Simulation summary

According to r²SCAN, Hf6P2N (C2/m) has a volume of the conventional unit cell of 306.0 Å³ and a number of atoms in the cell of 18.
According to r²SCAN, HgLi2GeS3Se (Cc) has a volume of the conventional unit cell of 717.5 Å³ and a number of atoms in the cell of 32.
According to WC, Al2NbZr3C2 (P3m1) has a volume of the conventional unit cell of 130.8 Å³ and a number of atoms in the cell of 8.
According to r²SCAN+rVV10, zircon-type LuVO4 (I41/amd) has a volume of the conventional unit cell (Z = 4) of 303.1 Å³ and a volume per atom of 12.63 Å³.
At the PBEsol level, W5Ta2 (R-3m) shows a volume of the conventional unit cell (hexagonal axes) of 339.0 Å³ and a number of formula units Z of 3.
According to r²SCAN, Ga3Pd2Y2 (C2/m) has a volume of the conventional unit cell (14 atoms) of 264.9 Å³ and a volume per atom of 18.92 Å³.
At the HSE06 level, Y3MgS (Pm-3m) shows a volume of the conventional unit cell of 142.5 Å³ and a number of atoms in the cell of 5.
At the r²SCAN level, NiCo7Si16 (Fm-3m) shows a volume of the conventional unit cell (Z = 4) of 1204 Å³ and a volume per atom of 12.54 Å³.